Calculated properties

## NiCuBiSe3 [P212121]
r2SCAN results
mean Bader basin volume (Bi): 26.0 Å³
mean Bader basin volume (Cu): 14.4 Å³
mean Bader basin volume (Ni): 13.6 Å³
mean Bader basin volume (Se): 25.6 Å³

## P2Te2O9 [Cc], holes
r2SCAN + SOC results
highest power factor over relaxation time (300 K): 7.1 ×10¹⁰ W/(m K² s)
highest power factor over relaxation time (600 K): 9.4 ×10¹⁰ W/(m K² s)
highest power factor over relaxation time (900 K): 10 ×10¹⁰ W/(m K² s)

## AuPd5Sr8 [I-4]
r2SCAN results
mean Bader charge (Sr): 1.27 e
mean Bader charge (Pd): -1.73 e
mean Bader charge (Au): -1.55 e

## PdBa2H4 [Pnma], electrons
r2SCAN + SOC results
Seebeck coefficient at 900 K (doping 1e+18 per cm³): -769 μV/K
Seebeck coefficient at 900 K (doping 1e+19 per cm³): -571 μV/K
Seebeck coefficient at 900 K (doping 1e+20 per cm³): -373 μV/K
Seebeck coefficient at 900 K (doping 1e+21 per cm³): -181 μV/K